DFT results

Within r2SCANh, SrPtGeSb₂ [I4mm] is found to have a net magnetic moment μ of 0.00 μ_B/atom.
Te₂Cl [Fmmm] was studied in r2SCAN+D4, where its net magnetic moment μ equals 0.00 μ_B/atom.